Computed values

LiIn2S3Br (R-3m) by r2SCAN => computed smallest direct gap 2.20 eV
antiperovskite Ti3InN(100)/cubic GeTe(100) junction, coincidence cell 3 by r2SCAN+rVV10 (remark: this method failed a lab check: work of separation) => separation work 2.12 J/m^2
Ag3BO3 (R-3c) by r2SCAN => main component V_zz of the EFG tensor at Ag -17.4 ×10²¹ V/m², Ag quadrupolar asymmetry parameter η_Q 0.49, main component V_zz of the EFG tensor at B 2.62 ×10²¹ V/m², B quadrupolar asymmetry parameter η_Q 0.00, magnitude of the B quadrupole coupling constant 2.57 MHz, highest nuclear quadrupole resonance frequency of boron 1.28 MHz
tetragonal InGaP2(100) [zincblende (110)] with a monoclinic Nb2O5(001) overlayer by r2SCAN+rVV10 with HSE06 band edges => hole barrier from Nb2O5 into InGaP2 -2.88 eV, electron barrier from InGaP2 into Nb2O5 -0.556 eV
CuScSnSe3 (Pnma) by r2SCAN => electron effective mass 1.00 m_0
ZrTaAg (No. 129) by r2SCAN => unscreened intraband plasma energy 4.64 eV, lowest principal unscreened plasma frequency 3.82 eV, lowest-energy plasmon 12.81 eV, solar absorptance of an opaque sample 42 %, daylight transmission at 10 nm thickness 17 %, hyperbolic spectral bandwidth Δ(ħω) 0.00 eV
C18H12CrF6 (P-1) by r2SCAN+rVV10 => 44 component of the elastic stiffness tensor in Voigt notation 10.4 GPa, 55 component of the elastic stiffness tensor in Voigt notation 8.7 GPa, 66 component of the elastic stiffness tensor in Voigt notation 10.5 GPa, 14 component of the elastic stiffness tensor in Voigt notation -0.1 GPa, 15 component of the elastic stiffness tensor in Voigt notation -2.8 GPa, 16 component of the elastic stiffness tensor in Voigt notation -3.3 GPa
K6O2BrCl (No. 65) by r2SCAN+rVV10 => effective hole mass parallel to a 1.2 m_0, c-axis hole mass m_h,c 2.5 m_0, m_h* (∥ b) 4.1 m_0
cubic MgS(100) with a rhombohedral RbErS2(10-14) overlayer by r2SCAN+rVV10 with HSE06 band edges (remark: 4f levels left out) => hole barrier from RbErS2 into MgS 0.33 eV, electron barrier from MgS into RbErS2 -0.34 eV
C20H11F2NO2 (No. 2) by r2SCAN+rVV10 => electron DOS effective mass 12 m_0, electron effective density of states (Nc) at 300 K 1e+21 cm⁻³, energy of the next conduction band above the lowest one 0.09 eV, effective mass of a hole (m*_h) 9.2 m_0, valence-band density-of-states effective mass 6.7 m_0, valence band effective density of states N_v at 300 K 4.4e+20 cm⁻³
Hf2IrRhPd2Ga2 (No. 115), at the lattice parameters of Hf2IrRhCo2Ga2 by PBEsol => DOS near E_F (about ±0.2 eV) 0.548 states/eV per atom
SrBi4Te7 (No. 164) by HSE06+D3 => V/N 33 Å3/atom
YSc2In3Se6 (No. 12), Y-on-In antisite (YIn), 4h position, fractional coordinates 0, 0.16, 0.5, optimal growth conditions for forming this defect by r2SCAN+rVV10 with HSE06 band edges (remark: further charges may be stable) => charge-state +2 formation energy (E_F at the VB maximum) 1.41 eV, charge-state +1 formation energy (E_F at the VB maximum) 2.08 eV, charge-state 0 formation energy (E_F at the VB maximum) 2.79 eV
CuScTe2 (No. 122) by PET-MAD-S 1.6 (machine-learned potential) => lowest ω_opt(Γ) (< 0 if imaginary) 45.05 cm⁻¹
half-Heusler HfPdSn (No. 216), biaxial ε_∥ = +2.4%, (111) plane by r2SCAN => strain energy E_s 18.56 meV atom⁻¹, half-trace of the in-plane stress tensor (compression negative) 5.728 GPa
amorphous Si0.8Ti0.2O1.71N0.19 on 4H-SiC by r2SCAN with hybrid band edges (remark: a learned potential made the glass; this method failed a lab check: barrier for electrons) => CBO (Si0.8Ti0.2O1.71N0.19 relative to 4H-SiC) 1.356 eV
Ti5Ge3 (No. 193), evaluated at temperature T = 600 K by r2SCAN (remark: metallic, and in good metals electrons carry most of the heat; by r2SCAN, their part is 13 W/(m K) at 300 K; the lattice part leaves out scattering by electrons, so may be too high) => κ_lat 7.3 W/m-K, lattice thermal conductivity κ_l in the absence of isotopic disorder 7.8 W/m-K, κ_L at 100 nm grain size 5.5 W/m-K, phonon thermal diffusivity D_ph 2.9 mm²/s, C_V/V 2.52 MJ/(m³ K), heat-capacity-weighted mean anharmonic linewidth relative to frequency (%) 0.75
LiHg2Br5 (No. 1) by r2SCAN+rVV10 => effective mass of holes in a direction inclined at 15° to [011] 1.6 m_0, effective mass of holes in a direction inclined at 7° to [1−10] 3.9 m_0, effective mass of holes in a direction inclined at 12° to [11−1] 6.7 m_0
LaY2TaO7 (Cmcm) by r2SCAN => energy separation ΔE to the next valence band 0.12 eV
Y2Cu2B2CN (No. 99) by r2SCAN => imaginary part of the interband dielectric function at 0.5 eV 39, imaginary part of the interband dielectric function at 0.75 eV 23, imaginary part of the interband dielectric function at 1 eV 20, imaginary part of the interband dielectric function at 1.25 eV 23, imaginary part of the interband dielectric function at 1.5 eV 21, imaginary part of the interband dielectric function at 2 eV 11
SrPtAl2 (No. 63) by r2SCAN => mean Bader charge on strontium atoms 1.35 e, mean Bader charge on platinum atoms -3.84 e, mean Bader charge on aluminum atoms 1.25 e
cubic hafnium tungstate, holes by r2SCAN with spin–orbit coupling (remark: The holes are so heavy that they may hop rather than move in bands, which the calculation assumes) => peak relaxation-time-normalized power factor at 300 K 9.4 ×10¹⁰ W/(m K² s), peak relaxation-time-normalized power factor at 600 K 8.9 ×10¹⁰ W/(m K² s), peak relaxation-time-normalized power factor at 900 K 7.6 ×10¹⁰ W/(m K² s)
Sr2MgSbAs (No. 36) by r2SCAN+rVV10 => maximum phonon wavenumber 280 cm⁻¹, highest LO phonon frequency at Γ 280 cm⁻¹, average phonon frequency 135 cm⁻¹, first-moment Debye temperature 260 K, width of the widest forbidden frequency range between phonon bands 18 cm⁻¹, zero-point energy (ZPE) 25.2 meV atom⁻¹
La2PdGa3 (No. 194) by r2SCAN => magnitude of the Pd quadrupole coupling constant 21.3 MHz, highest nuclear quadrupole resonance frequency of palladium 6.39 MHz, main component V_zz of the EFG tensor at Ga 5.81 ×10²¹ V/m², Ga quadrupolar asymmetry parameter η_Q 0.86, magnitude of the Ga quadrupole coupling constant 24.0 MHz, highest nuclear quadrupole resonance frequency of gallium 13.4 MHz